Computed values

rVV10 run on HfPtSSe3 (space group P3m1), +4.5% biaxial strain in the (0001) plane finished: lowest ω_opt(Γ) (< 0 if imaginary) = 24.59 cm^-1